First-principles data

CoTaTe2 (P3m1); r²SCAN+rVV10; unit cell volume: 94.64 Å³; number of atoms in the cell: 4
GaAl4P5 (P21); DFT-r2SCAN; unit cell volume (20 atoms): 410.2 Å³; volume per atom: 20.51 Å³
TiO2 (titanium(IV) oxide) (P6_3/mmc, #194); PET-MAD-S 1.6 (machine-learned potential); unit cell volume: 290.0 Å³; number of formula units Z: 4
Cl2CsNa (R-3m, #166); r²SCAN+rVV10; unit cell volume (hexagonal axes): 360.7 Å³; number of formula units Z: 3
ordered GaP0.75As0.25 (I-42m, #121); GFN1-xTB (tight binding); volume of the unit cell: 365.0 Å³; number of atoms in the cell: 16
F6PbPd (R-3m, #166); DFT-PBEsol; cell volume V (hexagonal axes): 320.2 Å³; number of atoms in the cell: 24; volume per atom: 13.34 Å³
C10H24N2NiO6 (C2, #5); rVV10 (remark: doubtful: two programs disagree under rVV10); conventional cell volume: 745.8 Å³; number of formula units Z: 2
AsSc2Te (P6_3/mmc, #194); MACE-MPA-0 (machine-learned potential); unit cell volume (8 atoms): 183.3 Å³
AgBa8N2 (C2/m, #12); r²SCAN+rVV10; unit cell volume (Z = 2): 1151 Å³; volume per atom: 52.34 Å³
Cr6Cs4S7 (P-6m2, #187); r²SCAN+rVV10; cell volume V (Z = 1): 435.5 Å³
monazite-type lanthanum orthoarsenate (P2_1/c, #14); DFT-HSE06; volume of the unit cell (24 atoms): 333.8 Å³
RhNi2Co3 (P4/mmm); DFT-PBEsol; conventional cell volume (Z = 1): 66.42 Å³
AsAuNa2 (Cmcm, #63); DFT-PBEsol; volume of the conventional unit cell: 355.1 Å³; number of formula units Z: 4; volume per atom: 22.19 Å³
HgNa3 (I4/mmm, #139); DFT-PBEsol; unit cell volume (Z = 2): 218.8 Å³; volume per atom: 27.35 Å³
AlNi2Th (P6_3/mmc, #194); DFT-r2SCAN; unit-cell volume: 139.6 Å³; number of atoms in the cell: 8; volume per atom: 17.45 Å³
Sc4YN5 (I4/mmm); PET-OMAD-S (machine-learned potential); conventional cell volume (20 atoms): 236.7 Å³
Ba (Im-3m); DFT-PBE; cell volume V (2 atoms): 127.1 Å³
Te2O5 (tellurium pentoxide) (P2_1, #4); r²SCAN+rVV10; unit cell volume: 193.2 Å³; number of atoms in the cell: 14
Al2Ni3 (P-1, #2); DFT-r2SCAN; volume of the conventional unit cell: 229.2 Å³; number of formula units Z: 4
Al2HgMg2Se6 (C2, #5); DFT-r2SCAN; cell volume (22 atoms): 579.9 Å³; volume per atom: 26.36 Å³
BaMg2P2 (P-3m1); DFT-r2SCAN; cell volume (5 atoms): 126.1 Å³; volume per atom: 25.21 Å³
Cs2NaCmCl6 (Fm-3m, #225); r²SCAN+rVV10; unit-cell volume: 1242 Å³; number of atoms in the cell: 40
TaS (tantalum monosulfide) (P-6m2, #187); DFT-PBEsol; conventional cell volume (2 atoms): 30.00 Å³
CuGaLaO5Sr (Cm, #8); DFT-r2SCAN; unit cell volume (Z = 4): 487.8 Å³
shandite-type Co3S2Sn2; DFT-PBE; unit cell volume (hexagonal axes): 331.4 Å³; number of formula units Z: 3; volume per atom: 15.78 Å³
Ge2N4Sn (Imma, #74); DFT-r2SCAN; cell volume (Z = 4): 308.0 Å³; volume per atom: 11.00 Å³
LaSn6Sr (P4/mmm, #123); DFT-r2SCAN; unit cell volume (8 atoms): 223.8 Å³; volume per atom: 27.98 Å³
CrMoTiW (F-43m, #216); DFT-r2SCAN; volume of the conventional unit cell: 239.2 Å³; number of atoms in the cell: 16
Al3AsP2 (P3m1, #156); DFT (LDA); unit-cell volume: 125.0 Å³; number of formula units Z: 1
PbCaSn2O6 (P4/mmm); MACE-MPA-0 (machine-learned potential); cell volume V: 136.7 Å³; number of formula units Z: 1
NaLuS2 (sodium lutetium sulfide) (R-3m, #166); r²SCANh; unit-cell volume (hexagonal axes): 259.2 Å³; number of atoms in the cell: 12; volume per atom: 21.60 Å³
hexagonal molybdenum monophosphide; r²SCAN+D4; cell volume V: 28.58 Å³; number of formula units Z: 1